Simulation summary

At the r²SCAN level, Ir-193 Moessbauer spectrometry of tetragonal Zn$_4$IrHf$_5$ in P4/mmm shows an isomer shift against Ir metal (Ir) of 1.64 mm/s.
At the r²SCAN level, Ir-193 Moessbauer spectrometry of rhombohedral AlIr$_2$Sc$_4$ in R-3m shows an isomer shift against Ir metal (Ir) of 2.17 mm/s.